First-principles data

PBEsol gives cubic Al3La in Pm-3m an electron-phonon coupling constant λ of 0.430 and an electrons' mean free path at 300 K of 9.158 nm. r2SCAN+U+rVV10 predicts that orthorhombic CuCs2Br4 in Pnma has a nearest neighbours (Cu–Br) of 2.36 Å and a nearest neighbours (Cs–Br) of 3.58 Å. r2SCAN gives Rb2Ca2Si3O9 in Pc (remark: signs depend on the cell's orientation) a Pockels coefficient (r23) of 1.46 pm/V, a Pockels coefficient (r33) of -0.91 pm/V, a Pockels coefficient (r42) of 0.80 pm/V, a Pockels coefficient (r21) of 0.62 pm/V, a Pockels coefficient (r51) of -0.28 pm/V and a Pockels coefficient (r53) of 0.25 pm/V. r2SCAN gives orthorhombic Mn2Pd3Fe3 in Pmmm ((001) biaxial strain, ε = -1.6%) (remark: not the ground state) a lattice constant a of 3.452 Å, a lattice constant b of 3.877 Å, a lattice constant c of 8.295 Å, a density of 8.924 g/cm³, a mean distance to the nearest neighbour of 2.596 Å and a shortest distance from Fe to its first shell of neighbours of 2.596 Å.